Simulation summary

We ran PBEsol+DMFT on Ag₃Ir₂Co₅ (#156) and found that its linear specific heat coefficient γ is 124.8 mJ/(mol K²).